DFT results

CrSiV6 (space group #200) by r2SCAN → volume-normalized absorption cross section of a small nanosphere in water (400–700 nm) 11 μm²/μm³, volume-normalized absorption cross section of a small nanosphere in water (700–1350 nm) 2.9 μm²/μm³
Mg5Zn3 (space group Cmmm) by r2SCAN → volume-normalized absorption cross section of a small nanosphere in water (400–700 nm) 5.8 μm²/μm³, volume-normalized absorption cross section of a small nanosphere in water (700–1350 nm) 1.6 μm²/μm³
Al2MgNiRh4 (space group #123) by r2SCAN → volume-normalized absorption cross section of a small nanosphere in water (400–700 nm) 15 μm²/μm³, volume-normalized absorption cross section of a small nanosphere in water (700–1350 nm) 4.0 μm²/μm³
AuBaPdSr (space group #216) by r2SCAN → volume-normalized absorption cross section of a small nanosphere in water (400–700 nm) 20 μm²/μm³, volume-normalized absorption cross section of a small nanosphere in water (700–1350 nm) 11 μm²/μm³